Calculated properties

Q: What does PET-MAD-S 1.6 (machine-learned potential) give for tetragonal NbVO5 in P4/nmm, #129?
A: The conventional cell volume (Z = 2) is 189.5 Å³.

Task: estimate the GGA-PBEsol result for cubic Sn2FeTaO6 in Fm-3m, #225 (remark: not the ground state).
Answer: conventional cell volume (Z = 4) 499.9 Å³ and volume per atom 12.50 Å³

Q: What does r2SCAN+rVV10 give for Li3BaCd2P3 in R3m?
A: The conventional cell volume (hexagonal axes, Z = 3) is 546.2 Å³.

Task: estimate the r²SCAN result for orthorhombic GeSi3O8 in Immm, #71.
Answer: cell volume 195.9 Å³ and number of formula units Z 2